Calculated properties

BaYAuSe3 in Cmcm; r2SCAN+rVV10; stiffness coefficient c11: 107 GPa; stiffness coefficient c12: 40.7 GPa; stiffness coefficient c13: 23.7 GPa; stiffness coefficient c22: 79.2 GPa; stiffness coefficient c23: 32.9 GPa; stiffness coefficient c33: 102 GPa
(11-20) HfTaCN surface in R-3m, 4.8 Å film; HSE06 hybrid DFT (remark: doubtful); density of states within about 0.2 eV of the Fermi energy: 0.349 states/eV per atom
CaScIn4O8 in R3m; r2SCAN meta-GGA; stiffness coefficient c11: 205 GPa; stiffness coefficient c12: 117 GPa; stiffness coefficient c13: 103 GPa; stiffness coefficient c33: 203 GPa; stiffness coefficient c44: 38.2 GPa; stiffness coefficient c14: 10.9 GPa
Li2MgSbS4 in Imma; r2SCAN meta-GGA; average volume per atom: 18.3 A^3/atom